Calculated properties

orthorhombic Sn2CoO5 (Cmcm), (110) face, outermost layer 2 O, subsurface O, from the bulk band edges by r²SCAN+U → surface ionization energy 6.18 eV
InAl3P2Sb2 (R3m) by r2SCAN meta-GGA → lowest optical phonon at the zone centre (negative if imaginary) 44.92 cm⁻¹
KBrO4 (Pnma) by r2SCAN meta-GGA → energy of formation -0.42 eV per atom [measured: formation enthalpy -287.61 kJ/mol (single crystal, 298 K)]
6R-tantalum(IV) sulfide by HSE06+D3(BJ) → density of states within about 0.4 eV of the Fermi level 0.397 states/eV per atom
monoclinic C5H8S2 (P21/c) by r²SCAN+rVV10 → calculated band gap 3.81 eV
LiMnAu2 (Fm-3m) by DFT (PBEsol) → density of states within about 0.2 eV of the Fermi level 0.461 states/eV per atom, mean Fermi velocity 7.498 10⁵ m/s, spin polarisation near the Fermi level -33.11 %, largest spin moment on one atom 3.810 μB
tetragonal Rh4Mg8Ca (I4/mmm) by r2SCAN meta-GGA → states at the Fermi level 0.37 per eV per atom
trigonal InNaF4 (P31) by r2SCAN meta-GGA → elastic constant (C11) 95.8 GPa, elastic constant (C12) 35.4 GPa, elastic constant (C13) 40.7 GPa, elastic constant (C33) 87.7 GPa, elastic constant (C44) 31.7 GPa, elastic constant (C14) -1.2 GPa
orthorhombic Zn3Ir2Ni (Cmmm) by r2SCAN meta-GGA → bulk modulus 207 GPa
cubic Nd2Ti2O7 (neodymium dititanate) (Fd-3m) by r2SCAN meta-GGA → density 6.00 g/cm³, energy above competing phases 44 meV/atom [measured: Nd2Ti2O7 (P21/m): density 5850 kg/m³]
film of Fm-3m LaN(100) on F-43m SiGe(110) by r²SCAN+rVV10 → work of separation 1.35 J/m², shortest distance across 1.71 Å, interface dipole -2.48 eV
hexagonal ZnRbP (P63/mmc) by optB88-vdW → bulk modulus 34 GPa
orthorhombic Al3AgCa (Cmcm) by r2SCAN meta-GGA → nearest neighbours (Ag–Al) 2.57 Å, nearest neighbours (Ca–Al) 3.20 Å
HgBeS2 (I-42d) by r2SCAN meta-GGA → quadrupole coupling size (S) 5.03 MHz, highest NQR line (S) 2.53 MHz
monoclinic ErNa3Cl6 (P21/c) by r²SCAN+rVV10 → elastic constant (C11) 35.9 GPa, elastic constant (C12) 19.9 GPa, elastic constant (C13) 14.6 GPa, elastic constant (C22) 54.2 GPa, elastic constant (C23) 16.5 GPa, elastic constant (C33) 42.7 GPa
Ge0.90625Si0.09375/GaAs0.75P0.125Sb0.125 heterojunction (substrate: Ge(110)) by HSE06 + SOC → hole barrier from the first layer into the second 0.378 eV, calculated first layer's gap 0.749 eV, calculated second layer's gap 1.197 eV